At the PBE level, Cd6 Mg2 S3 Se5 [No. 8] shows a unit cell volume (32 atoms) of 884.4 Å³.